Computed values

rhombohedral MgCdZn₅Se₇ (space group R3m) / r2SCAN+D3(BJ) / cell volume (hexagonal axes, Z = 3): 992.9 Å³
orthorhombic CaLu₂O₄ (space group Cmcm) / DFT (PBEsol) / unit cell volume (28 atoms): 367.9 Å³
triclinic TlCu₂SnF₈ (space group P1̄) / DFT (r2SCAN) / unit cell volume (12 atoms): 182.8 Å³ / volume per atom: 15.23 Å³
rhombohedral Mn₃Sn₂V(PO₄)₆ (space group R3) / r2SCAN+U / unit cell volume (hexagonal axes, Z = 3): 1365 Å³ / volume per atom: 12.64 Å³